First-principles data

At the PBEsol level, Co3PtSi4 (R3) shows a unit cell volume (hexagonal axes, 24 atoms) of 275.1 Å³ and a volume per atom of 11.46 Å³.
According to PBE, thortveitite (Sc2Si2O7) (C2/m) has a unit cell volume of 260.1 Å³ and a number of formula units Z of 2.